Computed values

| formula | space group | functional | result |
|---|---|---|---|
| C$_{30}$H$_{18}$N$_{10}$PtS$_6$ | P-1 | r²SCAN+rVV10 | electrons per atom (filled shells, H 1s) 0.7; band centre from the valence band top (filled shells, H 1s) -6.03 eV; electrons per atom (filled shells, S 3p) 4.1; band centre from the valence band top (filled shells, S 3p) -2.93 eV |
| Hf3Ni2Rh2As4 | Pm | r2SCAN meta-GGA | electrons per atom (filled shells, Hf 5d) 3.1; band centre from the Fermi level (filled shells, Hf 5d) -3.05 eV; electrons per atom (filled shells, Ni 3d) 8.9; band centre from the Fermi level (filled shells, Ni 3d) -2.18 eV; electrons per atom (filled shells, Rh 4d) 8.3; band centre from the Fermi level (filled shells, Rh 4d) -2.82 eV |
| NiCuGa2 | Pnma | r2SCAN meta-GGA | electrons per atom (filled shells, Ni 3d) 8.9; band centre from the Fermi level (filled shells, Ni 3d) -2.07 eV; electrons per atom (filled shells, Cu 3d) 9.7; band centre from the Fermi level (filled shells, Cu 3d) -3.49 eV; electrons per atom (filled shells, Ga 4s) 1.2; band centre from the Fermi level (filled shells, Ga 4s) -6.78 eV |
| La$_8$PdAu$_2$ | C2/m | r2SCAN meta-GGA | electrons per atom (filled shells, La 5d) 2.3; band centre from the Fermi level (filled shells, La 5d) -1.29 eV; electrons per atom (filled shells, La 4f) 0.1; band centre from the Fermi level (filled shells, La 4f) -1.23 eV; electrons per atom (filled shells, Pd 4d) 9.2; band centre from the Fermi level (filled shells, Pd 4d) -3.29 eV |
| GaCrGeO6 | P42nm | r²SCAN+U | electrons per atom (filled shells, Ge 4s) 0.6; band centre from the Fermi level (filled shells, Ge 4s) -8.19 eV; electrons per atom (filled shells, Ge 4p) 0.9; band centre from the Fermi level (filled shells, Ge 4p) -5.23 eV; electrons per atom (filled shells, O 2p) 4.9; band centre from the Fermi level (filled shells, O 2p) -3.28 eV |
| C$_{16}$H$_{12}$N$_4$O$_{22}$Rb$_2$U | P-1 | r²SCAN+U | electrons per atom (filled shells, C 2p) 2.0; band centre from the valence band top (filled shells, C 2p) -5.46 eV; electrons per atom (filled shells, O 2p) 4.7; band centre from the valence band top (filled shells, O 2p) -3.08 eV; electrons per atom (filled shells, N 2p) 3.3; band centre from the valence band top (filled shells, N 2p) -3.88 eV |
| NiRhPd | Cm | r2SCAN meta-GGA | electrons per atom (filled shells, Ni 3d) 8.7; band centre from the Fermi level (filled shells, Ni 3d) -2.17 eV; electrons per atom (filled shells, Rh 4d) 8.2; band centre from the Fermi level (filled shells, Rh 4d) -2.80 eV; electrons per atom (filled shells, Pd 4d) 9.3; band centre from the Fermi level (filled shells, Pd 4d) -3.06 eV |
| HfZr$_5$Zn$_6$ | Cmmm | r2SCAN meta-GGA | electrons per atom (filled shells, Hf 5d) 3.5; band centre from the Fermi level (filled shells, Hf 5d) -1.89 eV; electrons per atom (filled shells, Zr 4d) 3.5; band centre from the Fermi level (filled shells, Zr 4d) -1.74 eV; electrons per atom (filled shells, Zn 3d) 9.9; band centre from the Fermi level (filled shells, Zn 3d) -7.32 eV |
| Ba$_6$PdAs$_2$N | P2$_1$/c | r²SCAN+rVV10 | electrons per atom (filled shells, As 4p) 4.8; band centre from the Fermi level (filled shells, As 4p) -2.08 eV; electrons per atom (filled shells, N 2p) 4.7; band centre from the Fermi level (filled shells, N 2p) -1.96 eV |
| CoNi$_2$Sb$_6$ | P-31m | r2SCAN meta-GGA | electrons per atom (filled shells, Sb 5p) 3.3; band centre from the Fermi level (filled shells, Sb 5p) -3.21 eV |
| K$_3$Mg$_2$PuCl$_9$ | P-3m1 | r²SCAN+U | electrons per atom (filled shells, Cl 3p) 5.7; band centre from the valence band top (filled shells, Cl 3p) -5.95 eV |
| Cs$_4$Re$_6$(CN)$_4$S$_9$ | P-1 | r²SCAN+rVV10 | electrons per atom (filled shells, N 2p) 3.6; band centre from the valence band top (filled shells, N 2p) -4.15 eV; electrons per atom (filled shells, S 3p) 4.5; band centre from the valence band top (filled shells, S 3p) -3.47 eV |